According to HSE06+SOC, p-type conduction in strontium thiocyanate (space group C2/c, No. 15) has a S (300 K, doping 1e+18 cm⁻³) of 663 μV/K, a S (300 K, doping 1e+19 cm⁻³) of 465 μV/K, a S (300 K, doping 1e+20 cm⁻³) of 268 μV/K and a S (300 K, doping 1e+21 cm⁻³) of 89 μV/K.

According to HSE06, CuGaSrZn₂ (space group Imm2, No. 44) has a frequency of the lowest Γ-point optical mode (negative values denote imaginary frequencies) of 73.27 cm-1.

At the r2SCAN level, Ba₆O₁₄Ru₃ (space group P3, No. 143) shows a Ba 5d partial density of states at the Fermi level per eV per Ba atom of 0.048, a Ru 4d partial density of states at the Fermi level per eV per Ru atom of 1.49 and an O 2p partial density of states at the Fermi level per eV per O atom of 0.28.

At the HSE06 level, Ga₂TaZn (space group P4/mmm, No. 123) shows a calculated band gap of 0.00 eV.

According to r2SCAN, Ru₂Ta₃V (space group P4/mmm, No. 123) has an electronic density of states N(E_F) with SO coupling of 0.47 per eV per atom and an atomisation energy per atom including spin-orbit effects of 6.94 eV/atom.

At the r2SCAN level, NiCuGa2 (space group Pnma) shows a Ni 3d partial density of states at the Fermi level per eV per Ni atom of 0.38, a Cu 3d partial density of states at the Fermi level per eV per Cu atom of 0.089, a Ga 4s partial density of states at the Fermi level per eV per Ga atom of 0.047 and a Ga 4p partial density of states at the Fermi level per eV per Ga atom of 0.22.

According to r2SCAN+U, the (100) Mn₂O₅Sr₂ surface (space group Pbam, No. 55) (outermost layer O (out of SrO), subsurface Mn, Sr (out of SrO) and O, from the bulk band edges) has an E_vac − E_VBM of 4.26 eV.

According to r2SCAN, Cu₃LaPd₂ (space group Cmmm, No. 65) has a ħω_p (intraband, unscreened) of 4.55 eV, a lowest bare plasma energy over all polarisations of 3.28 eV, an energy of the lowest plasmon mode of 8.18 eV, a LSPR quality factor −ε′/ε″ (λ = 633 nm) of 0.21, a fraction of incident sunlight absorbed by an opaque specimen of 38 % and a T_vis of a 10 nm film of 23 %.

At the r2SCAN+U level, V5O12 (space group P21/c) shows an elastic modulus c46 of 0.6 GPa.

At the PBEsol+SOC level, TaTe3 (space group Cmcm) shows a resistivity temperature coefficient α at 300 K of 0.35 % per K, a ρ(77 K) of 10 micro-ohm cm, a 8 nm wire resistivity at 300 K along the best of three axes of 34 micro-ohm cm, a current-weighted carrier mean free path ℓ (300 K) of 5.7 nm, a Drude lifetime τ_D at T = 300 K of 11 fs and a Wiedemann–Franz electronic thermal conductivity at 300 K of 14 W/m·K.

According to r2SCAN with HSE06 band edges, an O monovacancy in Bi₂O₁₃P₄ (space group C2/c, No. 15) (site 8f at 0.11 0.49 0.39, in the growth that favours it most) has a defect formation energy at the valence band maximum (q = +2) of -4.92 eV, a defect formation energy at the valence band maximum (q = +1) of -1.02 eV, a defect formation energy at the valence band maximum (q = 0) of 1.08 eV, a defect formation energy at the valence band maximum (q = -1) of 6.02 eV and a defect formation energy at the valence band maximum (q = -2) of 12.09 eV.

At the r2SCAN level, Rh₄Zn₃Zr (space group P4/mmm, No. 123) shows an electric field gradient (EFG) V_zz at zirconium nuclei of 0.29 ×10²¹ V/m², a Zr quadrupolar asymmetry parameter η_Q of 0.00, a magnitude of e²qQ/h at the Zr site of 1.24 MHz, a highest Zr NQR frequency of 0.371 MHz, an electric field gradient (EFG) V_zz at rhodium nuclei of -2.93 ×10²¹ V/m² and a Rh quadrupolar asymmetry parameter η_Q of 0.44.

At the r2SCAN level, Ca₂IrNi₃Sb₄ (space group P4̄m2, No. 115) shows a Ca 3d partial density of states at the Fermi level per eV per Ca atom of 0.35, a Ni 3d partial density of states at the Fermi level per eV per Ni atom of 0.69, an Ir 5d partial density of states at the Fermi level per eV per Ir atom of 1.11, a Sb 5s partial density of states at the Fermi level per eV per Sb atom of 0.072 and a Sb 5p partial density of states at the Fermi level per eV per Sb atom of 0.41.

At the r2SCAN+rVV10 level, In5P3S3 (space group Cm) shows a shear modulus of 22 GPa and a Young's modulus of 57 GPa.

At the r2SCAN+rVV10 level, the (311̄) Hf₃O₁₀Se₂Zr₃ surface (space group Pc, No. 7) shows a surface energy σ of 1.51 J/m².

At the r2SCAN level, AuI₂K₅O₂ (space group Pbam, No. 55) shows a band gap E_g neglecting spin-orbit coupling (r2SCAN) of 2.62 eV.

At the r2SCAN+U level, CeCl₈Cu₂Na (space group P1̄, No. 2) shows an energy above the convex hull of 95 meV per atom and a calculated density of 2.99 g/cc.

At the HSE03 level, As₂BaLi₂ (space group I4/mmm, No. 139) shows a calculated band gap of 0.47 eV.

According to PBEsol, Ga4NP2As (space group P3m1) (P3m1 order with 40% unlike pairs) has a cell volume per atom of 18.5 Å3/atom.

According to r2SCAN, BiHfPZr (space group P6₃mc, No. 186) has an elastic modulus c11 of 180 GPa, an elastic modulus c12 of 72.6 GPa, an elastic modulus c13 of 87.5 GPa, an elastic modulus c33 of 196 GPa and an elastic modulus c44 of 103 GPa.

According to r2SCAN+rVV10, NaCl-type terbium bismuthide has a wavelength of the dip in R(λ) of 580 nm and a minimum reflectance of the dip of 41 %.

According to HSE06, Na2Cu2PuS4 (space group C2/m) has a calculated band gap of 1.04 eV.

According to r2SCAN, Ag₄Mg₅Zn₂ (space group P1̄, No. 2) has an elastic modulus c11 of 130 GPa, an elastic modulus c12 of 19.5 GPa, an elastic modulus c13 of 55.8 GPa, an elastic modulus c22 of 138 GPa, an elastic modulus c23 of 45.0 GPa and an elastic modulus c33 of 95.5 GPa.

At the PBEsol+DMFT level, CrMoP₂ (space group P6̄m2, No. 187) (P-6m2 order with 6% unlike pairs) shows a calculated band gap of 0.00 eV.